First-principles data

When NaAg7Rh8S16 (sodium silver rhodium sulfide) in Cm is calculated with r2SCANh, the net moment is 0.00 μB per atom.